Calculated properties

Q: What does vdW-DF-cx give for Mg2InPN4 [Pmn2_1]?
A: The unit cell volume (Z = 2) is 196.7 Å³ and the volume per atom is 12.29 Å³.

Task: estimate the r²SCAN result for YScGaN3 [P3m1].
Answer: unit cell volume 70.80 Å³ and number of atoms in the cell 6

Q: What does GGA-PBEsol give for Nb36CrSi23 [Pmm2]?
A: The unit cell volume (60 atoms) is 936.6 Å³.

Q: What does DFT-LDA give for TaRu2In [Fm-3m]?
A: The unit cell volume is 243.9 Å³ and the number of atoms in the cell is 16.

Q: What does PET-OMat-S (machine-learned potential) give for SbFeO3 [R3m]?
A: The unit cell volume (hexagonal axes, Z = 3) is 206.8 Å³.

Q: What does r²SCAN give for AgLiHgSiS4 [I-4]?
A: The unit cell volume is 343.6 Å³ and the number of atoms in the cell is 16.

Task: estimate the GGA-PBEsol result for LaIr2B2 [Fddd].
Answer: unit cell volume (Z = 8) 601.4 Å³

Q: What does r²SCAN give for VMnB4 [P6mm]?
A: The unit cell volume is 281.9 Å³, the number of formula units Z is 6 and the volume per atom is 7.830 Å³.

Task: estimate the GGA-PBEsol result for LiBiV4O12 [P-1].
Answer: unit cell volume (Z = 1) 212.0 Å³ and volume per atom 11.78 Å³

Task: estimate the GGA-PBEsol result for MgIn2GeN4 [I-42m].
Answer: unit cell volume (16 atoms) 217.0 Å³

Q: What does GGA-PBEsol give for ZrTa2Mo3C6 [P2/m]?
A: The unit cell volume is 129.9 Å³ and the number of formula units Z is 1.

Task: estimate the GGA-PBEsol result for TiBr2 [Fm-3m].
Answer: unit cell volume 276.9 Å³ and number of formula units Z 4

Q: What does r²SCAN give for Mg2FeRuO6 [R3]?
A: The unit cell volume (hexagonal axes) is 310.5 Å³, the number of atoms in the cell is 30 and the volume per atom is 10.35 Å³.

Task: estimate the r²SCAN result for MgZn3Te3Se [Amm2].
Answer: unit cell volume 453.2 Å³ and number of formula units Z 2

Q: What does r²SCAN give for RbInW2O8 [P-3m1]?
A: The unit cell volume (12 atoms) is 226.6 Å³.

Q: What does PET-OMat-S (machine-learned potential) give for Hf4Ni [I4/mmm]?
A: The unit cell volume is 197.1 Å³ and the number of formula units Z is 2.